Computed values

ThCo2SiC in Cmcm by r2SCAN -> field gradient Vzz (Th) -22.4 ×10²¹ V/m², field gradient's asymmetry (Th) 0.13, quadrupole coupling size (Th) 1682 MHz, highest NQR line (Th) 503 MHz, field gradient Vzz (Co) 2.83 ×10²¹ V/m², field gradient's asymmetry (Co) 0.17
La₂Ni₂GeSi in P4mm, #99 by r2SCAN -> quadrupole coupling size (Ge) 9.38 MHz, highest NQR line (Ge) 1.56 MHz, field gradient Vzz (Si) 0.53 ×10²¹ V/m², field gradient's asymmetry (Si) 0.00
LaGa₂Ge₂ in I4/mmm, #139 by r2SCAN -> mean Bader charge (La) 1.56 e, mean Bader charge (Ga) -0.08 e, mean Bader charge (Ge) -0.70 e
olivine-type Ca₂GeS₄, mobile holes (h⁺) by HSE06 + spin-orbit coupling -> Seebeck coefficient at 900 K (doping 1e+18 per cm³) 768 μV/K, Seebeck coefficient at 900 K (doping 1e+19 per cm³) 569 μV/K, Seebeck coefficient at 900 K (doping 1e+20 per cm³) 371 μV/K, Seebeck coefficient at 900 K (doping 1e+21 per cm³) 176 μV/K
Fr2Pu3O8(TeO3)2 in P-1 by r²SCAN+U -> other spins edge below the valence band top 0.29 eV, other spins edge above the conduction band bottom 0.38 eV
Cs₂VSe₂S in C2/m, #12 by HSE06 -> calculated least direct gap 2.17 eV, calculated band gap with spin-orbit coupling 2.05 eV
CsRbSiTe₂S in C2/m, #12 by r²SCAN+rVV10 -> quadrupole coupling size (S) 22.0 MHz, highest NQR line (S) 11.5 MHz
SrCuInTe3 in P21/m by r²SCAN+rVV10 shifted to the HSE06 gap -> refractive index at long wavelengths 3.21, electronic permittivity 10.3, refractive index at 589 nm 3.79, birefringence at long wavelengths 0.333, birefringence at 589 nm 1.075, onset of direct absorption at 1 per μm 0.70 eV